{"compound": "Ta38Ti37Ni25 metallic glass", "method": "r2SCAN meta-GGA", "remark": "a learned potential made the glass; this method failed its lab check", "κ_total(600 K) [W m-1 K-1]": 9.72}
{"compound": "W76Al18Nb6 metallic glass", "method": "r2SCAN meta-GGA", "remark": "a learned potential made the glass; some cells are partly ordered; this method failed its lab check", "κ_total(100 K) [W m-1 K-1]": 1.91, "κ_total(150 K) [W m-1 K-1]": 2.70, "κ_total(200 K) [W m-1 K-1]": 3.46, "κ_total(250 K) [W m-1 K-1]": 4.22, "κ_total(400 K) [W m-1 K-1]": 6.53, "κ_total(500 K) [W m-1 K-1]": 8.14}
{"compound": "amorphous Ni69Si19Mg12", "method": "r2SCAN meta-GGA", "remark": "a learned potential made the glass; this method failed its lab check", "κ_total(100 K) [W m-1 K-1]": 2.92, "κ_total(150 K) [W m-1 K-1]": 4.22, "κ_total(200 K) [W m-1 K-1]": 5.45, "κ_total(250 K) [W m-1 K-1]": 6.65, "κ_total(400 K) [W m-1 K-1]": 10.2, "κ_total(500 K) [W m-1 K-1]": 12.5}
{"compound": "W76Ni24 metallic glass", "method": "r2SCAN meta-GGA", "remark": "a learned potential made the glass; some cells are partly ordered; this method failed its lab check", "κ_total(100 K) [W m-1 K-1]": 2.20, "κ_total(150 K) [W m-1 K-1]": 3.14, "κ_total(200 K) [W m-1 K-1]": 4.06, "κ_total(250 K) [W m-1 K-1]": 4.98, "κ_total(400 K) [W m-1 K-1]": 7.73, "κ_total(500 K) [W m-1 K-1]": 9.58}
{"compound": "Zr62Nb22Si6P10 metallic glass", "method": "r2SCAN meta-GGA", "remark": "a learned potential made the glass; this method failed its lab check", "κ_total(100 K) [W m-1 K-1]": 1.91, "κ_total(150 K) [W m-1 K-1]": 2.72, "κ_total(200 K) [W m-1 K-1]": 3.49, "κ_total(250 K) [W m-1 K-1]": 4.26, "κ_total(400 K) [W m-1 K-1]": 6.56, "κ_total(500 K) [W m-1 K-1]": 8.12}
{"compound": "amorphous Zr63Ti27Al10", "method": "r2SCAN meta-GGA", "remark": "a learned potential made the glass; this method failed its lab check", "κ_total(100 K) [W m-1 K-1]": 1.97, "κ_total(150 K) [W m-1 K-1]": 2.78, "κ_total(200 K) [W m-1 K-1]": 3.56, "κ_total(250 K) [W m-1 K-1]": 4.33, "κ_total(400 K) [W m-1 K-1]": 6.64, "κ_total(500 K) [W m-1 K-1]": 8.21}